DFT results

[r²SCAN] AgFePt6 in P4/mmm, #123: total magnetic moment = 4.89 μB per formula unit
[r²SCAN] AlB4Mn2 in Immm, #71: magnetic moment per formula unit = 0.00 μB
[r2SCAN+rVV10] NaZnBi in P4/nmm: total magnetic moment = 0.00 μB per formula unit
[r2SCAN+rVV10] Li2TlBi in P63/mmc: magnetic moment = 0.00 μB/formula unit
[r²SCAN] Sr11Si4O19 in I-4m2: net magnetisation = 0.00 μB per formula unit
[r²SCAN] Ba2Ca3Ag2 in C2/m: magnetic moment = 0.39 μB/formula unit
[r2SCAN+U] Ti2Si2O7 in C2/m: net moment = 0.00 μB/formula unit
[r²SCAN] C3NU2 in C2/m, #12: magnetic moment = 0.00 μB per formula unit
[r²SCAN] Ca8IO2Sb5 in I422, #97: net magnetisation = 0.00 μB per formula unit
[r²SCAN] AuSn3 in Im-3, #204: total spin moment = 0.00 μB per formula unit
[PBEsol] Cs16Ag7Nd8SnBr48 in Fm-3m (remark: 4f moments left out): total spin moment = 0.00 μB/formula unit
[revTPSS] Co2Si in Pnma: magnetic moment per formula unit = 0.74 μB